Calculated properties

NbO5V in Pnma by PBEsol -> volume of the unit cell 461.0 Å³, number of formula units Z 4
Heusler Fe2GeMn by PBEsol -> volume of the unit cell 177.1 Å³, number of atoms in the cell 16
Co3Se6V in R-3 by SevenNet-0 (machine-learned potential) -> volume of the unit cell (hexagonal axes) 533.8 Å³, number of formula units Z 3, volume per atom 17.79 Å³
CdMg2Te4Zn in I-42m by HSE06 -> volume of the unit cell 526.2 Å³, number of atoms in the cell 16
Al2Co in P-3m1 by EAM (force field) (remark: doubtful: it relaxed to a cell whose proportions differ from the given one's by over 8%) -> volume of the unit cell 43.87 Å³, number of formula units Z 1
CrRbS2 in R3m by HSE12 -> volume of the unit cell (hexagonal axes) 258.7 Å³, number of formula units Z 3
TiNb2Al in F-43m by r²SCAN -> volume of the unit cell 274.4 Å³, number of formula units Z 4, volume per atom 17.15 Å³
CdPb2Se2Te in Cm by LDA -> volume of the unit cell (Z = 2) 322.3 Å³
As4WZn3 in P3m1 by r²SCAN+rVV10 -> volume of the unit cell 157.1 Å³, number of atoms in the cell 8
silver subfluoride (Ag2F) in P-3m1 by r²SCAN -> volume of the unit cell (Z = 1) 44.45 Å³
Cd6S2Se3Te in P3m1 by WC -> volume of the unit cell 333.0 Å³, number of atoms in the cell 12, volume per atom 27.75 Å³
Al2CuMo in P4/mmm by TM -> volume of the unit cell (Z = 1) 55.21 Å³, volume per atom 13.80 Å³